Computed values

## tetragonal barium manganese arsenide (BaMn4As3) in P4/mmm
DFT-r2SCAN results
density ρ: 5.72 g/cm3
cohesive energy: 3.66 eV per atom
N(EF): 0.25 per eV per atom